Computed values

## Cu3Te2 (P2_1/m, monoclinic)
r²SCAN results
DOS at the Fermi level (SOC included): 0.36 per eV per atom

## Ti7Ge (Pm-3, cubic), at the lattice parameters of V7Ge
GGA-PBEsol results
lowest zone-centre optic mode frequency (negative when imaginary): 95.16 cm^-1

## junction between PbSnO3 and Pb0.5Ba0.5SnO3, coherently strained to (001)-oriented Pb0.5Ba0.5SnO3
a dielectric-dependent hybrid + SOC results
ΔEv (PbSnO3 relative to Pb0.5Ba0.5SnO3): 0.478 eV
calculated band gap Eg of PbSnO3: 3.04 eV
calculated band gap Eg of Pb0.5Ba0.5SnO3: 3.03 eV

## alpha-Gd2NCl3
r²SCAN results
elastic constant C44: 13.7 GPa
elastic constant C55: 20.6 GPa
elastic constant C66: 37.7 GPa

## Ba2NiCuZn6 (Fm-3m)
r²SCAN results
plasma frequency ωp: 3.76 eV
root mean square (RMS) electron velocity on the Fermi surface: 4.60 ×10⁵ m/s
ρλ: 17.2 ×10⁻¹⁶ Ω m²

## CaRh2Al (P4/mmm, tetragonal)
r²SCAN results
unscreened Drude plasma energy: 5.29 eV
minimum unscreened plasma energy over polarizations: 5.16 eV
lowest plasmon energy ħω_pl: 14.28 eV
−ε′/ε″ (633 nm): 0.36
solar absorptance at zero transmittance: 39 %
visible light transmittance of a 10 nm film: 31 %

## ScTiAg4 (P4/mmm, tetragonal)
r²SCAN results
volume per atom: 17.7 Å3/atom

## Y3NiSi3 (C2/m, monoclinic)
r²SCAN results
number of electrons in occupied 4d states per Y atom: 2.2
occupied Y 4d band center relative to the Fermi level: -2.21 eV
number of electrons in occupied 3d states per Ni atom: 8.9
occupied Ni 3d band center relative to the Fermi level: -2.01 eV
number of electrons in occupied 3p states per Si atom: 3.0
occupied Si 3p band center relative to the Fermi level: -2.81 eV

## CsTlNpBr6 (P-31c, trigonal)
r2SCAN+U results
number of electrons in occupied 5f states per Np atom: 3.8
Np 5f-band center vs. VBM (occupied states): -1.10 eV
number of electrons in occupied 4p states per Br atom: 5.4
Br 4p-band center vs. VBM (occupied states): -1.31 eV

## MnFe3 (P6_3/mmc, hexagonal)
r²SCAN results
d ln μ/d ln V of the magnetic moment μ: 0.96
modulus of hydrostatic compression: 118 GPa

## La3Pt4Al2 (C2/m, monoclinic)
r²SCAN results
plasma frequency ωp: 3.54 eV
root mean square (RMS) electron velocity on the Fermi surface: 4.26 ×10⁵ m/s
ρλ: 17.7 ×10⁻¹⁶ Ω m²
smallest intraband plasma frequency: 2.89 eV
ωp,max: 4.24 eV
resistivity–mean free path product along the best axis: 13.7 ×10⁻¹⁶ Ω m²

## SrCaPb2TeSe2S (Pm, monoclinic)
r²SCAN results
volume per atom: 29.9 Å3/atom

## PdRuTe4 (P21/c)
r²SCAN results
lightness (L*): 74
a* coordinate in CIELAB color space: 0.00
colour coordinate b*: 0.00
CIELAB chroma C*: 1

## TlBa2PuO6 (C2/m, monoclinic)
r2SCAN+U results
net spin moment: 0.00 Bohr magnetons per atom

## RbAmTe4 (P4/nbm, tetragonal)
r2SCAN+rVV10 results
average partial charge on rubidium by Bader partitioning: 0.79 e
average partial charge on americium by Bader partitioning: 1.44 e
average partial charge on tellurium by Bader partitioning: -0.56 e

## LiAsTeO6 (P-31c)
r²SCAN results
number of electrons in occupied 4s states per As atom: 0.7
As 4s-band center vs. VBM (occupied states): -9.28 eV
number of electrons in occupied 4p states per As atom: 1.2
As 4p-band center vs. VBM (occupied states): -5.12 eV
number of electrons in occupied 5s states per Te atom: 0.8
Te 5s-band center vs. VBM (occupied states): -9.47 eV